| Compound | Symmetry | Theory | Result |
|---|---|---|---|
| CsAgPdF₄ | I4̄m2, no. 119 | r²SCAN+rVV10 | conventional cell volume (14 atoms) 298.5 Å³ |
| SrCaTc₂O₆ | Pmn2₁, no. 31 | r²SCAN | volume of the conventional unit cell 240.2 Å³; number of atoms in the cell 20 |